Computed values

| Crystal | Symmetry | Theory | Shear modulus [GPa] | Young's modulus [GPa] | Poisson ratio | Density [g/cm³] | Hydrostatic bulk modulus [GPa] | Universal anisotropy index |
|---|---|---|---|---|---|---|---|---|
| orthorhombic LuRhIn | No. 62 | r2SCAN | 26.4 | 73.5 | 0.39 | 10.7 | 112 | 4.1 |
| Cs2KYF6 | Fm-3m | r2SCAN | 16.9 | 43.5 | 0.29 | 4.01 | 34.4 | 1.2 |
| orthorhombic BaSr2In4 | No. 71 | r2SCAN | 19.8 | 48.4 | 0.22 | 5.24 | 25.9 | 1.8 |
| hexagonal Zr5Sn3Ge | No. 193 | r2SCAN | 77.3 | 190 | 0.23 | 7.60 | 116 | 0.01 |